Simulation summary

Q: What does r2SCAN+rVV10 give for LiZnSb (F-43m)?
A: The volume of the unit cell (12 atoms) is 251.8 Å³.